DFT results

[r2SCAN+rVV10] In4Se3S2 (C2/m, monoclinic): second-order elastic constant C46 = -4.0 GPa
[r2SCAN+rVV10] TeSe3O (P1): second-order elastic constant C24 = 1.6 GPa, second-order elastic constant C25 = 1.1 GPa, second-order elastic constant C26 = 0.4 GPa, second-order elastic constant C34 = -0.8 GPa, second-order elastic constant C35 = 1.6 GPa, second-order elastic constant C36 = -0.7 GPa